Simulation summary

Compound; Symmetry; System; Functional; Computed band gap [eV]
YZn3Ru2; Cmmm; on the lattice of YZn3Co2; PBEsol+SOC; 0.0
P2Se5; P21/c; -; DFT (PBE); 1.3
BiCa2PRb2; P4mm, No. 99; -; hybrid DFT (HSE06); 1.7
W3S2; I4/mmm; -; optB88-vdW; 0.0